Calculated properties

We ran r2SCAN on TaFe2B2 in P21/m and found that its tantalum 5d density of states at the Fermi energy per eV per tantalum atom is 0.49, its iron 3d density of states at the Fermi energy per eV per iron atom is 0.72 and its boron 2p density of states at the Fermi energy per eV per boron atom is 0.15.